Calculated properties

crystal	symmetry	system	functional	remark	result
Sc2HfPd3	Cmmm	-	r2SCAN	-	unsigned quadrupole coupling constant (QCC) of Hf 383 MHz; highest NQR transition frequency for Hf 81.3 MHz
Mo2Rh9Zn intermetallic	P4/mmm, no. 123	-	r2SCAN	-	rigidity modulus 139 GPa; E-modulus 354 GPa; Poisson's ratio σ 0.28; mass density 11.8 g/cm^3; bulk modulus of elasticity 264 GPa; elastic anisotropy index Aᵁ 0.32
Ba2AgGa intermetallic	R3m, no. 160	-	r²SCAN+rVV10	-	reflectance at 450 nm 46 %; reflectance at 550 nm 59 %; reflectance at 633 nm 62 %; reflectance at 650 nm 62 %
Mo2SSe2Te	Cm, no. 8	2D form, 4-layer slab	mTASK	-	calculated E_gap 0.9 eV
La6C2O3N	C2/m, no. 12	-	r2SCAN	-	absorption cross section per unit volume of a small sphere in water from 400 to 700 nm 13 μm²/μm³; absorption cross section per unit volume of a small sphere in water from 700 to 1350 nm 12 μm²/μm³
Ti4InGeC2	P-6m2, no. 187	-	r2SCAN	-	ħω_p (intraband, unscreened) 3.61 eV; smallest principal value of unscreened ħω_p 2.62 eV; lowest plasmon excitation energy 16.00 eV; solar absorptance of an opaque sample 47 %; T_vis of a 10 nm film 25 %; spectral extent of optical hyperbolicity 0.00 eV
delafossite LaCuO2	R-3m	N on O's site, in the growth that favours it most	r²SCAN with HSE06 band edges	-	E_form (E_F at midgap) 3.71 eV
Sn2GeTe3	P3m1, no. 156	temperature: 300	PBEsol	-	maximum directional κ_lat at T = 300 K from the phonon BTE with PBEsol force constants 1.89 W/mK; PBEsol-BTE mean phonon thermal conductivity at 300 K neglecting phonon-isotope scattering 1.85 W/mK; τ_4ph⁻¹/τ_tot⁻¹ of heat-carrying modes (300 K, BTE, PBEsol) 20.1 %; mean free path at which the normalised cumulative κ_ph reaches 0.5 at 300 K in PBEsol BTE calculations 5.2 nm; lattice thermal conductivity along the a axis at 300 K from the Boltzmann transport equation with the PBEsol functional 1.89 W/mK; BTE-calculated LTC parallel to the b axis at 300 K using the PBEsol functional 1.89 W/mK
NiPt3Al4	R3	-	r2SCAN	-	⟨V_Bader⟩(Ni) 15.9 Å3; ⟨V_Bader⟩(Pt) 24.9 Å3; ⟨V_Bader⟩(Al) 5.3 Å3
BaCa2Al intermetallic	P4/mmm, no. 123	fixed BaCa2Mg cell	HISS+SOC	-	calculated E_gap 0.0 eV
Lu3Rh9Sn3Si2 (lutetium rhodium tin silicide)	P-62m, no. 189	-	r2SCAN	-	B_0 175 GPa
RhAlIn (In fraction 0.767)	Pm-3m, no. 221	random-alloy phase	r2SCAN	-	heat of mixing 41.1 meV atom⁻¹; Ω (regular solution model) 0.460 eV per shared site; mass density 10.4 g/cm^3; relative volume deviation from Vegard's law 0.8 %
MnSeO3	P21/c, no. 14	-	r²SCAN+U and HSE06	-	static dielectric constant κ 9
La2Y3S4 (lanthanum yttrium sulfide)	C2/m, no. 12	-	r2SCAN	-	reflectance at 450 nm 35 %; reflectance at 550 nm 46 %; reflectance at 633 nm 62 %; reflectance at 650 nm 64 %
La3NiPt3	Imm2	-	r2SCAN	-	N_5d(E_F) of La in states/(eV·La atom) 0.85; N_4f(E_F) of La in states/(eV·La atom) 0.075; N_3d(E_F) of Ni in states/(eV·Ni atom) 0.65; N_5d(E_F) of Pt in states/(eV·Pt atom) 0.21
Ca2ScNbO6 (calcium scandium niobium oxide)	Fm-3m, no. 225	-	LDA	doubtful: it includes the strain energy of another functional's geometry	formation energy -3.5 eV per atom
Ba5(BO3)3Cl	C2221	-	r2SCAN	-	E_hull 0.0 meV atom⁻¹; E_coh per atom 6.14 eV per atom; mass density 4.82 g/cm^3
CdZn2S3	I-4m2	-	PBEsol	-	cell parameter a 3.879 Å; lattice parameter c 16.71 Å; mass density 4.481 g/cm^3; average distance from each atom to its closest neighbor 2.360 Å
Fr4ZnAs2	R-3m	-	PET-MAD-S 1.6+D3(BJ) (machine-learned potential)	-	softest optical mode frequency at q = 0 (negative if unstable) 18.09 1/cm
Fe3Ni intermetallic	Cmmm, no. 65	-	PBEsol	-	cell parameter a 2.853 Å; b-axis length 3.892 Å; lattice parameter c 7.831 Å; mass density 8.640 g/cm^3; average distance from each atom to its closest neighbor 2.409 Å
TiTa2Ru5B2 (titanium tantalum ruthenium boride)	P4/mbm, no. 127	-	r2SCAN	-	absorption cross section per unit volume of a small sphere in water from 400 to 700 nm 5.7 μm²/μm³; absorption cross section per unit volume of a small sphere in water from 700 to 1350 nm 1.6 μm²/μm³
KNiPuBr6 (potassium nickel plutonium bromide)	P-31c, no. 163	-	r²SCAN+U	-	unsigned quadrupole coupling constant (QCC) of Ni 0.371 MHz; highest NQR transition frequency for Ni 0.204 MHz; zz component of the Br electric-field-gradient tensor in its principal axis system -14.7 ×10²¹ V/m²; asymmetry parameter of the electric field gradient at Br 0.84; unsigned quadrupole coupling constant (QCC) of Br 110 MHz; highest NQR transition frequency for Br 61.1 MHz
YBi2MnO6 (yttrium bismuth manganese oxide)	P1, no. 1	-	r²SCAN+U	-	24 component of the elastic stiffness tensor in Voigt notation -14.2 GPa; 25 component of the elastic stiffness tensor in Voigt notation -10.6 GPa; 26 component of the elastic stiffness tensor in Voigt notation 14.0 GPa; 34 component of the elastic stiffness tensor in Voigt notation -12.5 GPa; 35 component of the elastic stiffness tensor in Voigt notation -6.0 GPa; 36 component of the elastic stiffness tensor in Voigt notation 2.5 GPa
TaV2Ga intermetallic	P4/mmm, no. 123	-	PET-OMAD-S (machine-learned potential)	-	Hill-averaged shear modulus G_H 64.93 GPa; isotropic Young's modulus in the Voigt–Reuss–Hill (VRH) scheme 171.9 GPa; c11 225.6 GPa; c12 158.3 GPa; c13 105.2 GPa; c33 277.6 GPa
Sr2ScAu3Sn4 intermetallic	P-4m2, no. 115	-	r2SCAN	-	spectral extent of optical hyperbolicity 0.00 eV; mean imaginary dielectric constant ε₂ due to interband transitions at wavelengths of 800 to 2500 nm 23
CaMg3Nb5 intermetallic	Cm, no. 8	-	r2SCAN	-	mass density 4.90 g/cm^3; decomposition energy (negative if stable) 56 meV atom⁻¹; E_coh per atom 4.36 eV per atom; total density of states (TDOS) at E_F 0.95 per eV per atom
Mg2Al2FeS6 (magnesium aluminum iron sulfide)	C2/m, no. 12	-	PET-OMat-S (machine-learned potential)	-	Hill-averaged shear modulus G_H 45.50 GPa; isotropic Young's modulus in the Voigt–Reuss–Hill (VRH) scheme 113.8 GPa; Voigt-Reuss-Hill Poisson ratio ν_VRH 0.251; longitudinal acoustic velocity (polycrystalline average) 6.861 km s⁻¹; v_t (polycrystal) 3.956 km s⁻¹; Θ_D (elastic) 497.0 K
C10H7ClO	Pna21, no. 33	-	HSE06	-	calculated E_gap 3.4 eV
beta-CrAsO4	-	-	r²SCAN+U	-	paramagnetic Curie temperature θ_p 11 K
AgPAsN	P1, no. 1	-	LDA	doubtful: the cells may differ in a second way, such as a distortion that only some of them made, so their differences needn't come from the stated change	calculated E_gap 0.0 eV
AgAu2O4 (silver gold oxide)	I41/a, no. 88	-	HSE06	-	size of the largest magnetic moment inside any silver atomic sphere 0.48 Bohr magnetons; size of the largest magnetic moment inside any oxygen atomic sphere 0.12 Bohr magnetons
tetragonal Ba2CoSi2O7	-	-	r²SCAN+U	-	zz component of the Ba electric-field-gradient tensor in its principal axis system 7.24 ×10²¹ V/m²; asymmetry parameter of the electric field gradient at Ba 0.95; unsigned quadrupole coupling constant (QCC) of Ba 41.3 MHz; highest NQR transition frequency for Ba 23.6 MHz; zz component of the Co electric-field-gradient tensor in its principal axis system 7.26 ×10²¹ V/m²; asymmetry parameter of the electric field gradient at Co 0.00